Simulation summary

At the r²SCAN+U+rVV10 level, V3BrCl7 in Cm shows a fully spin-polarised energy range at the top of the valence band of 1.99 eV and an energy of the other spin channel's band edge above the conduction band minimum of 1.75 eV.